Calculated properties

r2SCAN+rVV10 predicts that zinc phosphorus trisulfide (Zn2P2S6) (space group C2/m, #12) has a 50 K vibrational entropy of 29 J/(mol K), a 100 K vibrational entropy of 89 J/(mol K), a 200 K vibrational entropy of 196 J/(mol K), a 298 K vibrational entropy of 276 J/(mol K), a 600 K vibrational entropy of 436 J/(mol K) and a 1000 K vibrational entropy of 560 J/(mol K). r²SCAN gives chromium manganese phosphide (CrMn₆P₄) (space group P6̄m2, #187) a hull distance of 45 meV per atom, a cohesive energy (E_coh) of 3.82 eV/atom, a total DOS at the Fermi energy of 0.34 per eV per atom, a bare electronic specific heat coefficient γ of 8.8 mJ/(mol K²) and a ρ of 6.09 g/cc.